tetragonal tin aluminum tantalum oxide Sn2AlTaO6 (P4/mmm, No. 123) by DFT-PBEsol -> cell volume 120.1 Å³, number of atoms in the cell 10